Calculated properties

Calculations on Ti4NiAu [P4/mmm] with vdW-DF3-opt2 yield a unit cell volume of 93.31 Å³, a number of formula units Z of 1 and a volume per atom of 15.55 Å³.
With HSE06+D3, we obtain for DyBrF2 [R-3m] a cell volume (hexagonal axes) of 406.1 Å³, a number of atoms in the cell of 24 and a volume per atom of 16.92 Å³.
With r2SCAN+U, we obtain for Ca2CoNb2O8 [C2/c] a unit cell volume (52 atoms) of 634.9 Å³.
Calculations on rock-salt CsH [Fm-3m] with LDA yield a cell volume V of 226.4 Å³ and a number of atoms in the cell of 8.